| Crystal | Space group | Theory | Remark | Result |
|---|---|---|---|---|
| trigonal NaCuCo2O4 | P-3m1, no. 164 | r2SCAN | - | net magnetisation 0.00 μB per formula unit |
| tetragonal LiBeP | P4/nmm, no. 129 | r2SCAN+rVV10 | - | net moment m per formula unit 0.00 Bohr magnetons |
| NbV3Se8 | C2/m | LDA | another spin order may be lower | net moment per formula unit 3.21 μB |
| CuSO4 | I-4 | r2SCAN+SOC | doubtful: the cells may be in different spin or electronic states, so their differences needn't come from the stated change; another spin order may be lower | total spin moment 1.00 μB per formula unit |